DFT results

1. cubic ScCoPdAl in F-43m: PBEsol+DMFT electronic specific-heat coefficient γ 10.004 mJ/(mol K²)
2. monoclinic Y3IrSn3 in C2/m: r²SCAN distance to the convex hull 20 meV atom⁻¹, E_coh per atom 5.04 eV atom⁻¹, density of states at the Fermi level 0.63 per eV per atom, Sommerfeld constant without mass enhancement 10.43 mJ/(mol K²), D_calc 7.73 g/cc, spin-orbit-corrected formation energy per atom -0.860 eV atom⁻¹
3. tetragonal ZrPt6Zn in P4/mmm: r²SCAN distance to the convex hull 0.0 meV atom⁻¹, E_coh per atom 5.94 eV atom⁻¹, density of states at the Fermi level 0.66 per eV per atom, Sommerfeld constant without mass enhancement 12.48 mJ/(mol K²), D_calc 17.76 g/cc, spin-orbit-corrected formation energy per atom -0.750 eV atom⁻¹
4. orthorhombic OsOCl2 in Immm: r2SCAN+rVV10 constant-volume heat capacity at 50 K 16.4 J/(mol K), constant-volume heat capacity at 100 K 41.6 J/(mol K), constant-volume heat capacity at 200 K 70.8 J/(mol K), constant-volume heat capacity at 298 K 82.8 J/(mol K), constant-volume heat capacity at 600 K 94.4 J/(mol K), constant-volume heat capacity at 1000 K 97.6 J/(mol K)